Simulation summary

Task: estimate the r2SCAN+rVV10 result for monoclinic lithium bichromate in C2/m, #12.
Answer: unit cell volume 307.1 Å³ and number of atoms in the cell 22

Q: What does DFT-r2SCAN give for cubic ThPd3 in Pm-3m, #221?
A: The unit cell volume is 73.96 Å³, the number of formula units Z is 1 and the volume per atom is 18.49 Å³.